Crystal  Space group  Method  Remark  Result
Ba3SiO5  I4/mcm  r2SCAN+D3(BJ)  -  unit cell volume (Z = 4) 593.1 Å³
MgMn4Pd5  Pmmm  DFT-r2SCAN  -  unit cell volume 149.3 Å³; number of atoms in the cell 10; volume per atom 14.93 Å³
B2 CoGa  Pm-3m  HISS  -  unit cell volume (Z = 1) 22.36 Å³; volume per atom 11.18 Å³
Ca3AgIn2  P4/mmm  HSEsol  -  unit cell volume 160.7 Å³; number of formula units Z 1
isoferroplatinum (FePt3)  -  DFT (LDA)  -  unit cell volume (Z = 1) 56.04 Å³
spinel HgCr2S4  -  r2SCAN0  -  unit cell volume (Z = 8) 1085 Å³
chalcopyrite In0.5Ga0.5Sb  -  r2SCAN+rVV10  -  unit cell volume 501.9 Å³; number of atoms in the cell 16
ScZrBi  I4/mmm  DFT-r2SCAN  -  unit cell volume (Z = 4) 291.2 Å³
ordered LiI0.875Cl0.125  Fm-3m  DFT-r2SCAN  -  unit cell volume 1650 Å³; number of atoms in the cell 64
Au2TeBr6  R-3  r2SCAN+D3(BJ)  -  unit cell volume (hexagonal axes, 27 atoms) 790.8 Å³
Co6BSn2  Fm-3m  DFT-PBEsol  -  unit cell volume (Z = 4) 412.2 Å³; volume per atom 11.45 Å³
ZrCu2Ga  Fm-3m  optB88-vdW  -  unit cell volume 240.8 Å³; number of atoms in the cell 16
Mo3TaS8  P-6m2  GFN1-xTB (tight binding)  doubtful: it relaxed to a cell whose proportions differ from the given one's by over 8%  unit cell volume 211.8 Å³; number of formula units Z 1
Ba2GeSe2S2  P21/m  DFT-r2SCAN  -  unit cell volume (Z = 2) 415.5 Å³
ordered Mg0.5Hg0.5S  P-4m2  PET-OMat-S (machine-learned potential)  -  unit cell volume (4 atoms) 99.65 Å³
Rh2Co2Hg2AlGa  P-4m2  MACE-MPA-0 (machine-learned potential)  -  unit cell volume 120.1 Å³; number of formula units Z 1